DFT results

crystal, symmetry, case, theory, remark, result
D022 Al₃Nb, -, -, HSE06 with spin–orbit coupling, -, thermoelectric power of the undoped crystal at 300 K with density-of-states scattering -53 uV/K; thermoelectric power of the undoped crystal at 600 K with density-of-states scattering -59 uV/K; thermoelectric power of the undoped crystal at 900 K with density-of-states scattering -58 uV/K
CrS₃Th, #62, "(001) face, terminated by 2 S over S", r2SCAN, -, surface energy γ̄ (mean of top and bottom surfaces) 0.90 J/m²; isotropic part of the mean tensile surface stress 1.7 N/m
Al₂BaMgSn, #44, -, r2SCAN, -, number of electrons in occupied 5p states per Ba atom 6.0; occupied Ba 5p band center relative to the Fermi level -14.02 eV; number of electrons in occupied 3p states per Al atom 2.6; occupied Al 3p band center relative to the Fermi level -2.81 eV; number of electrons in occupied 5s states per Sn atom 1.5; occupied Sn 5s band center relative to the Fermi level -7.86 eV
YCrTaO6, P-31c, -, r2SCAN+U, has imaginary modes; without LO-TO splitting, highest-frequency Γ mode without LO–TO splitting 759 1/cm
AgAuBa₆Pt₂, #146, -, r2SCAN, -, number of electrons in occupied 5p states per Ba atom 6.0; occupied Ba 5p band center relative to the Fermi level -14.21 eV; number of electrons in occupied 5d states per Pt atom 9.5; occupied Pt 5d band center relative to the Fermi level -2.83 eV; number of electrons in occupied 4d states per Ag atom 9.9; occupied Ag 4d band center relative to the Fermi level -4.99 eV
Cl₉Cr₂Cs₃Sr, #5, -, r2SCAN+U+rVV10, -, 300 K effective density of valence-band states N_V 4.2e+19 per cm³; energy offset ΔE to the next same-spin valence band 0.37 eV; depth of the opposite-spin valence-band top below the VBM 2.43 eV
O₈SrTc₂, #148, -, r2SCAN, -, m_h (∥ ab) 7.6 m_e; hole effective mass along the c axis 14 m_e
GeRh₂Zn, #225, "neutral Ge antisite on the Zn site, 32 atoms per supercell", r2SCAN, -, mean outward relaxation of the nearest neighbours around the defect -0.030 Å; maximum displacement of a host atom from its unrelaxed position 0.054 Å